Calculated properties

With r²SCAN, we obtain for HfAuAl (R3m) a cell volume V (hexagonal axes, Z = 18) of 1010 Å³.
With MACE-MPA-0 (machine-learned potential), we obtain for Hg$_4$ZnSTe$_4$ (Cm) a unit cell volume of 666.8 Å³ and a number of atoms in the cell of 20.
Calculations on BeZrTe (I4/mmm) with r²SCAN yield a unit cell volume (Z = 4) of 302.5 Å³ and a volume per atom of 25.21 Å³.
With r²SCAN, we obtain for HfNbC2 (P4/mmm) a volume of the unit cell (Z = 1) of 47.28 Å³.
With EAM (force field), we obtain for FePtNi$_2$ (P$\bar{6}$m2) a volume of the conventional unit cell (Z = 1) of 47.34 Å³ and a volume per atom of 11.83 Å³.
Calculations on CsAgS (P$\bar{6}$m2) with MS0 yield a unit cell volume of 89.83 Å³ and a number of atoms in the cell of 3.
With r²SCAN+rVV10, we obtain for CsZnI$_3$ (Cmc2$_1$) a unit cell volume (Z = 4) of 834.4 Å³.
With GGA-PBEsol, we obtain for Sr$_6$Hg$_4$Sn$_3$Ge (C2) a unit-cell volume of 867.9 Å³, a number of formula units Z of 2 and a volume per atom of 30.99 Å³.
Calculations on ordered ZnS$_{0.5}$Se$_{0.5}$ (I$\bar{4}$2d) with HSE06 yield a unit cell volume of 344.0 Å³ and a number of atoms in the cell of 16.
Calculations on ordered Hf$_{0.5}$Zr$_{0.5}$Si (P2$_1$/m) with CHGNet 0.3.0 (machine-learned potential) yield a unit-cell volume (8 atoms) of 139.5 Å³.
Calculations on CuAg$_4$Al (Pm) with LDA yield a conventional cell volume (6 atoms) of 91.18 Å³.
Calculations on TaNbW$_2$C$_3$ (R3m) with PET-MAD-S 1.6 (machine-learned potential) yield a unit cell volume (hexagonal axes, Z = 3) of 247.5 Å³.